Calculated properties

r2SCAN predicts that lithium metatitanate (Li2TiO3) (Imm2, no. 44) has a density of 3.51 g cm⁻³ and an energy relative to the most stable decomposition products of 10 meV per atom. In experiments on Li2TiO3 (C2/c), the density is 3.43 g/cm³.
r²SCAN+rVV10 gives In3BrCl2 (Cmcm, no. 63) a density of 4.71 g cm⁻³, an energy relative to the most stable decomposition products of 6 meV per atom and a cohesive energy (E_coh) of 2.92 eV/atom.